Within PBEsol, Si: the Si(001) surface with 2 F and 2 O added, structure d2c30b is found to have an energy relative to the starting structure of -1.00 eV.